{"compound": "CoPtSi₂", "space_group": "P2₁, monoclinic", "method": "DFT-PBEsol", "cell volume [Å³]": 99.46, "number of formula units Z": 2}
{"compound": "AgBGeSe₄", "space_group": "I4̄, tetragonal", "method": "WC", "cell volume [Å³]": 329.3, "number of atoms in the cell": 14}
{"compound": "AsBa₂HgSb", "space_group": "P2₁/m, monoclinic", "method": "DFT-HSE06", "cell volume [Å³]": 372.2, "number of atoms in the cell": 10}
{"compound": "Bi₂S₄Sr", "space_group": "R3m, rhombohedral", "method": "r2SCAN+D3(BJ)", "cell volume (hexagonal axes) [Å³]": 546.1, "number of atoms in the cell": 21, "volume per atom [Å³]": 26.01}
{"compound": "Na2PdI6", "space_group": "Fm-3m", "method": "DFT-PBEsol", "cell volume (Z = 4) [Å³]": 1275}
{"compound": "CsKH6GeO6", "space_group": "R3", "method": "DFT-PBEsol", "cell volume (hexagonal axes, 45 atoms) [Å³]": 485.0}
{"compound": "CoCuMg₂Zn₂", "space_group": "C2/m, monoclinic", "method": "DFT-HSE06", "cell volume (Z = 2) [Å³]": 177.0, "volume per atom [Å³]": 14.75}
{"compound": "Al₃In₃S₈Si", "space_group": "P222, orthorhombic", "method": "r2SCAN+rVV10", "cell volume [Å³]": 351.0, "number of formula units Z": 1}
{"compound": "ludlamite Fe₃(PO₄)₂·4H₂O", "method": "r2SCAN+U", "cell volume (50 atoms) [Å³]": 449.5}
{"compound": "Cl₆InNa₂Sc", "space_group": "R3, rhombohedral", "method": "DFT-PBEsol", "cell volume (hexagonal axes) [Å³]": 798.0, "number of formula units Z": 3}
{"compound": "CuLa₃O₂S₃", "space_group": "Pnma, orthorhombic", "method": "PBE+D3", "cell volume (Z = 4) [Å³]": 676.4, "volume per atom [Å³]": 18.79}
{"compound": "Pd₆Pt₂V₃", "space_group": "P1̄, triclinic", "method": "DFT-r2SCAN", "cell volume [Å³]": 160.9, "number of atoms in the cell": 11}
{"compound": "Janus SnSSe", "space_group": "P3m1", "method": "PBE+D3(BJ)", "cell volume [Å³]": 72.11, "number of formula units Z": 1}
{"compound": "Mo₄Ti₃", "space_group": "C2/m, monoclinic", "method": "EAM (force field)", "cell volume [Å³]": 230.2, "number of atoms in the cell": 14, "volume per atom [Å³]": 16.44}
{"compound": "GaIn₃N₄", "space_group": "I4̄2m, tetragonal", "method": "DFT (LDA)", "cell volume [Å³]": 224.1, "number of atoms in the cell": 16}
{"compound": "Ba2Ni3O8", "space_group": "C2/m", "method": "DFT-r2SCAN", "cell volume (26 atoms) [Å³]": 340.7}